## Ga2Mg2SeS4 (P-3m1)
r2SCAN+rVV10 results
rms atomic displacement of magnesium per Cartesian direction at 298 K: 0.106 Å
rms atomic displacement of gallium per Cartesian direction at 298 K: 0.096 Å
rms atomic displacement of selenium per Cartesian direction at 298 K: 0.091 Å
rms atomic displacement of sulfur per Cartesian direction at 298 K: 0.097 Å